Q: What does GGA-PBEsol give for Mg2Cd4S5Te (Cm)?
A: The unit cell volume is 613.3 Å³ and the number of formula units Z is 2.

Task: estimate the r²SCAN+U result for Sr2MoO4 (Immm).
Answer: unit cell volume (Z = 2) 200.1 Å³ and volume per atom 14.29 Å³

Q: What does GGA-PBEsol give for orthorhombic Ni16Fe6CoMn (Cmmm)?
A: The volume of the conventional unit cell is 512.2 Å³ and the number of formula units Z is 2.

Q: What does BLYP+D3 give for rhombohedral KClF6 (R-3m)?
A: The cell volume V (hexagonal axes) is 354.1 Å³ and the number of atoms in the cell is 24.

Task: estimate the r²SCAN result for rhombohedral BiHg2Au3 (R3m).
Answer: volume of the unit cell (hexagonal axes) 388.1 Å³ and number of formula units Z 3

Q: What does r²SCAN give for tetragonal TlSe?
A: The conventional cell volume (16 atoms) is 470.4 Å³.

Q: What does r²SCAN give for rhombohedral Hf6O (R-3)?
A: The volume of the conventional unit cell (hexagonal axes, 21 atoms) is 407.8 Å³ and the volume per atom is 19.42 Å³.

Q: What does MACE-MPA-0 (machine-learned potential) give for monoclinic Ru4YLaP4 (C2/m)?
A: The volume of the unit cell is 329.4 Å³ and the number of formula units Z is 2.